Computed values

According to HSE06, a $\mathrm{S_{O}}$-$\mathrm{Li_{i}}$ pair in B4 ZnO has a net magnetic moment of the defect with charge +1 of 0 Bohr magnetons.